First-principles data

According to HSE06 hybrid DFT, Tl2SnAs2O6 (No. 164) has a calculated band gap Eg of 3.39 eV. According to r2SCAN meta-GGA, MnP-type rhodium monosilicide has a one-dimensional rms displacement of Rh atoms at 298 K of 0.063 Å and a one-dimensional rms displacement of Si atoms at 298 K of 0.066 Å. At the r²SCAN+U level, Cu2FeIrO4 (No. 164) shows a nearest-neighbour Cu–O distance of 1.82 Å, a nearest-neighbour Ir–O distance of 2.05 Å and a nearest-neighbour Fe–O distance of 2.06 Å. At the DFT-LDA level, Mn3Sn (No. 223) (remark: not the ground state) shows a net magnetic moment μ of 2.69 Bohr magnetons per atom. According to r2SCAN meta-GGA, BeSnN2 (I-42d) (at 300 K) has a phonon thermal conductivity along the a axis of 27 W m-1 K-1, a phonon thermal conductivity along b of 27 W m-1 K-1 and a κL along c of 25 W m-1 K-1. At the r2SCAN meta-GGA level, alunite (KAl3(SO4)2(OH)6) shows a wavenumber of the most intense infrared band of 1076 cm-1, an integrated intensity of the strongest infrared absorption band of 4233 km/mol, a total IR intensity of 17821 km/mol and a highest polar LO phonon frequency of 3677 cm-1. At the r2SCAN meta-GGA level, Ti9C4O2 (P-3c1) shows a calculated band gap Eg of 0.00 eV. At the r2SCAN meta-GGA level, BaCo2P2 (No. 154) shows an effective mass of electrons in the (001) plane of 1.2 m_0 and an effective electron mass in the c direction of 0.61 m_0. According to GGA-PBEsol, SrSn4Se4S (No. 71) has a heat of formation of -0.76 eV atom⁻¹. At the HISS level, Ta6MoRh (No. 65) (lattice fixed to that of V6MoRh) shows a calculated band gap Eg of 0.00 eV. At the r2SCAN meta-GGA level, TaPt (No. 129) shows a heat of formation of -0.68 eV atom⁻¹. According to HSE06 + SOC, holes in ThCl4 (I41/a) has a Seebeck coefficient S at T = 600 K and doping concentration 1e+18 cm⁻³ of 594 uV/K, a Seebeck coefficient S at T = 600 K and doping concentration 1e+19 cm⁻³ of 397 uV/K, a Seebeck coefficient S at T = 600 K and doping concentration 1e+20 cm⁻³ of 211 uV/K and a Seebeck coefficient S at T = 600 K and doping concentration 1e+21 cm⁻³ of 88 uV/K.